DFT results

monoclinic HgZn₂Te₃ [No. 8], Cl-on-Te substitution (site 1 of 6), 1/18 substitution | r²SCAN | lattice constant a: 16.43 Å | lattice constant b: 4.400 Å | lattice constant c: 10.60 Å | mean distance from the doped site to its 4 nearest neighbours: 2.864 Å | change in volume per atom: 0.377 %
trigonal CdSnS [No. 156], biaxially strained by +2.4% in the (0001) plane | r²SCAN | lattice constant a: 3.987 Å | lattice constant c: 5.335 Å | density: 5.949 g/cm³ | mean distance to the nearest neighbour: 2.815 Å | shortest distance from Sn to its first shell of neighbours: 2.845 Å | longest distance from Sn to its first shell of neighbours: 3.095 Å